Simulation summary

Compound; Space group; System; Method; Result; expt.
Al2GeO5; No. 63; at T = 600 K; r²SCAN; "lattice thermal conductivity 5.4 W/(m K); lattice contribution to thermal conductivity in the isotopically pure limit 5.4 W/(m K); lattice thermal conductivity κ_L for 100 nm grains 4.1 W/(m K); lattice heat diffusivity 1.4 mm²/s; C_V per unit volume 3.73 MJ/(m³ K); heat-capacity-weighted relative anharmonic linewidth (% of phonon frequency) 7.1"; -
Ag2Cr2SbS6; No. 12; -; r²SCAN; "nearest-neighbour bond length d(Ag–S) 2.35 Å; nearest-neighbour bond length d(Cr–S) 2.38 Å; nearest-neighbour bond length d(Sb–S) 2.60 Å"; -
MgZn2O3; Imm2; -; r²SCAN; "average net Bader charge per Mg atom 1.73 e; average net Bader charge per Zn atom 1.26 e; average net Bader charge per O atom -1.42 e"; -
Si; -; substitutional Au; r²SCAN; "donor level (+/0) above E_v 0.08 eV; acceptor level (0/-) above E_v 0.52 eV"; Si (Fd-3m): defect level above the valence band 0.35 eV (for Au, deep donor), defect level above the valence band 0.62 eV (for Au, acceptor)